Simulation summary

## La2Pt6GaB (I4mm)
r²SCAN results
ε2^inter(3 eV): 15
ε2^inter(5 eV): 6.8